Calculations on HfTiSi2O8 (P3) with DFT-PBEsol yield a volume of the conventional unit cell of 257.6 Å³, a number of formula units Z of 1 and a volume per atom of 21.47 Å³.
With DFT-r2SCAN, we obtain for monoclinic Ga$_{2}$PdO$_{3}$ (Pm) a volume of the conventional unit cell of 893.9 Å³ and a number of formula units Z of 13.
Calculations on rock-salt SnTe (Fm-3m) with RPBE yield a volume of the conventional unit cell of 272.9 Å³, a number of atoms in the cell of 8 and a volume per atom of 34.11 Å³.
Calculations on cubic Al$_{8}$NiCu$_{3}$ (Pm-3m) with DFT-HSE06 yield a volume of the conventional unit cell of 188.3 Å³, a number of formula units Z of 1 and a volume per atom of 15.69 Å³.
With DFT-PBEsol, we obtain for monoclinic InAg$_{2}$Au$_{6}$ (C2/m) a volume of the conventional unit cell (Z = 2) of 311.6 Å³.
With DFT-HSE06, we obtain for HfTiSn (I4mm) a volume of the conventional unit cell (6 atoms) of 119.6 Å³.
Calculations on trigonal Y$_{3}$N$_{2}$ (P-3m1) with DFT (LDA) yield a volume of the conventional unit cell of 87.30 Å³ and a number of formula units Z of 1.
With DFT-PBEsol, we obtain for CaLiIn5 (P4/mmm) a volume of the conventional unit cell (Z = 1) of 167.1 Å³.
With DFT-r2SCAN, we obtain for orthorhombic NiLiSi (Pnma) a volume of the conventional unit cell (Z = 4) of 156.0 Å³ and a volume per atom of 13.00 Å³.
With r2SCAN+rVV10, we obtain for Li6ZnPb (R-3m) a volume of the conventional unit cell (hexagonal axes, Z = 3) of 416.6 Å³.
Calculations on hexagonal CrC$_{2}$ (P6/mmm) with OFR2 (remark: not the ground state) yield a volume of the conventional unit cell of 23.85 Å³, a number of atoms in the cell of 3 and a volume per atom of 7.952 Å³.
With MEAM (force field), we obtain for tetragonal Co$_{4}$NiMn$_{5}$ (P4/mmm) a volume of the conventional unit cell (10 atoms) of 114.2 Å³ and a volume per atom of 11.42 Å³.